Calculated properties

Y2MnPt3Si4 in P-4m2
functional: HSE06
cell volume (Z = 1): 165.5 Å³
volume per atom: 16.55 Å³

Hf2CTe in R3m
functional: r2SCAN
unit cell volume (hexagonal axes, 12 atoms): 210.4 Å³

InTe in R3m
functional: LDA
cell volume (hexagonal axes): 410.9 Å³
number of formula units Z: 6

MgZnSiO4 in C2/m
functional: PBE
volume of the unit cell: 305.7 Å³
number of atoms in the cell: 28

CsTlY2Se4 in P2/m
functional: r²SCAN+rVV10
conventional cell volume (Z = 1): 243.1 Å³
volume per atom: 30.39 Å³

Sm2Ir3PdSi4 in P-4m2
functional: HSEsol
unit cell volume: 166.2 Å³
number of atoms in the cell: 10

Ga5AlB2N8 in P3m1
functional: HSE06
volume of the conventional unit cell: 158.2 Å³
number of formula units Z: 1
volume per atom: 9.885 Å³

Lu2Cu2SrPbS6 in Amm2
functional: AM05
unit cell volume: 487.7 Å³
number of formula units Z: 2

Zr4ZnGa in I422
functional: r²SCAN+SOC
volume of the unit cell (Z = 2): 241.4 Å³

Li3Mg4In in R-3m
functional: r2SCAN
volume of the conventional unit cell (hexagonal axes): 486.5 Å³
number of formula units Z: 3

Th3Ni13B2 in P6/mmm
functional: r2SCAN
cell volume: 234.9 Å³
number of atoms in the cell: 18

BiCuOSe in P4/nmm
functional: HSEsol
unit cell volume (8 atoms): 133.7 Å³